Computed values

r2SCAN+rVV10 gives lead lanthanum bromide (PbLa2Br2) (P-3m1, #164) a conventional cell volume (5 atoms) of 175.8 Å³.

r2SCAN meta-GGA gives intermetallic Sc5VRu6 (Cmmm, #65) a unit cell volume of 377.3 Å³ and a number of atoms in the cell of 24.